First-principles data

PtK2Te2 (Immm, No. 71), temperature: 600 | PET-OMat, anharmonic (SCPH), on a structure that the potential relaxed and DFT didn't | vibrational entropy at 600 K from SCPH with a machine-learning potential: 321.5 J/(mol K) | dynamical stabilization temperature (SCPH, machine-learned potential): 0.0 K
SnBa2 (P-62m, No. 189), temperature: 600 | PET-OMat, anharmonic (SCPH), on a structure that the potential relaxed and DFT didn't | vibrational entropy at 600 K from SCPH with a machine-learning potential: 216.9 J/(mol K) | dynamical stabilization temperature (SCPH, machine-learned potential): 0.0 K | anharmonicity score at 600 K for classical nuclei from SCPH with an ML potential: 0.38
PtCs2As2 (Cmcm, No. 63), temperature: 600 | PET-OMat, anharmonic (SCPH), on a structure that the potential relaxed and DFT didn't | vibrational entropy at 600 K from SCPH with a machine-learning potential: 350.0 J/(mol K) | dynamical stabilization temperature (SCPH, machine-learned potential): 0.0 K